Calculated properties

Calculations on rhombohedral Hg₃BeTeS₃ [R3m, rhombohedral] with mBEEF yield a theoretical smallest direct gap of 0.911 eV.